Mg2AgAu4Sn (R-3m) | r2SCAN meta-GGA | real permittivity ε′ at 633 nm: -23 | imaginary part of the dielectric function at 633 nm: 25
Ni2RuZn (P4/mmm) | r2SCAN meta-GGA | real permittivity ε′ at 633 nm: -9.0 | imaginary part of the dielectric function at 633 nm: 33